First-principles data

When Ca3ScCrO6 (R-3c) is calculated with r2SCAN, the particle flatness (Wulff model) is 1, the largest {hkl} Wulff area fraction is 53 % and the weighted surface energy γ̄ (Wulff shape) is 1.279 J m-2.